{"compound": "tetragonal Ta3Ge", "space_group": "I-4", "system": "S interstitial defect", "method": "DFT-r2SCAN", "remark": "for that concentration alone", "S binding energy (one added atom) [eV]": -0.91}